Computed values

formula  functional  cell volume V (Z = 4) [Å³]
tetragonal pentatantalum trisilicide  rVV10  519.0